Computed values

Calculations on Zn4MgO5 in R3m with r2SCAN+D4 yield a unit cell volume (hexagonal axes) of 351.0 Å³ and a number of atoms in the cell of 30.